{"formula": "RbTlSc2Se4", "sg": "#187", "xc": "DFT-r2SCAN", "conventional cell volume (8 atoms) [Å³]": 215.1}
{"formula": "LaNbP2", "sg": "#166", "xc": "DFT-PBEsol", "conventional cell volume (hexagonal axes) [Å³]": 239.8, "number of formula units Z": 3, "volume per atom [Å³]": 19.98}
{"formula": "YFePt6", "sg": "P4/mmm", "xc": "DFT-r2SCAN", "unit cell volume (Z = 1) [Å³]": 127.8, "volume per atom [Å³]": 15.97}
{"formula": "ZrTaC2", "sg": "Pmm2", "xc": "DFT-PBE", "unit cell volume (4 atoms) [Å³]": 50.32}